DFT results

r2SCAN run on monoclinic LiLa₂BiO₆ in P2₁/c, No. 14 (remark: the crystal is unstable) finished: energy to give off O2 = 0.90 eV per molecule